Al2In3Sb5 (Cm), neutral aluminum vacancy (V_{Al}), 30-atom cell, from the pure elements by DFT-HSE06 (remark: doubtful: it includes the strain energy of another functional's geometry) => formation energy 3.19 eV